When Rb3EuV2O8 [P-3m1] is calculated with r²SCAN, the net spin moment is 0.43 μB/atom.
When ScHf2Fe9 [R-3m, no. 166] (ε = -4.5% along [0001], all other strain components zero) is calculated with vdW-DF2, the net spin moment is 0.83 μB/atom.
When Ca3Cr2O8 [C2/c] is calculated with PBEsol, the net spin moment is 0.15 μB/atom.
When CuSc2O3(TeO3) [P21/c, no. 14] is calculated with r²SCAN, the net spin moment is 0.00 μB/atom.
We ran BEEF-vdW on Fe6NiPtN2 [I4/mmm, no. 139] and found that its net spin moment is 1.63 μB/atom.
When CoSiTe4 [P2/m] is calculated with HSE06+D3, the net spin moment is 0.00 μB/atom.
We ran HSE12s on Co4NiPt4Cu [Cm] (at 4.5 GPa) and found that its net spin moment is 1.08 μB/atom.
We ran PBEsol+U on Ba2NiF6 [P-3m1, no. 164] and found that its net spin moment is 0.22 μB/atom.
We ran r2SCAN+rVV10 on LiTlNpCl5 [C2/c] and found that its net spin moment is 0.00 μB/atom.
When gamma-manganese monosulfide (up-up-down-down antiferromagnetic order) is calculated with HSE12s, the net spin moment is 0.00 μB/atom.
When Y2Co4GaGe3 [P-4m2] is calculated with r²SCAN, the net spin moment is 0.00 μB/atom.
When trirutile cobalt(II) tantalate is calculated with r²SCAN, the net spin moment is 0.33 μB/atom.
When BaMn(SO4)2 [P321] is calculated with r2SCAN+U (remark: the magnetic order is undecided), the net spin moment is 0.42 μB/atom.
We ran LDA on sodium nickel dioxide (NaNiO2) [P21/c, no. 14] and found that its net spin moment is 0.25 μB/atom.
We ran r2SCAN+rVV10 on CrSI [Pmmn] and found that its net spin moment is 1.00 μB/atom.
We ran r²SCAN on GdPt2Si2 [P4/nmm, no. 129] and found that its net spin moment is 0.00 μB/atom.